With r2SCAN meta-GGA, we obtain for monoclinic GaAl3N4 [Cm, No. 8] a band edge's slope at 300 K (valence edge at a fixed lattice) of 0.18 meV/K, a band edge's zero point shift (valence edge at a fixed lattice) of 177 meV and a band edge's shift at 300 K (valence edge at a fixed lattice) of 205 meV.

Calculations on zinc blende beryllium telluride with r2SCAN meta-GGA yield a band edge's slope at 300 K (conduction edge at a fixed lattice) of -0.15 meV/K, a band edge's zero point shift (conduction edge at a fixed lattice) of -59 meV and a band edge's shift at 300 K (conduction edge at a fixed lattice) of -85 meV.

With r2SCAN meta-GGA, we obtain for baddeleyite (zirconium oxide) a band edge's slope at 300 K (valence edge at a fixed lattice) of 0.33 meV/K, a band edge's zero point shift (valence edge at a fixed lattice) of 269 meV and a band edge's shift at 300 K (valence edge at a fixed lattice) of 320 meV.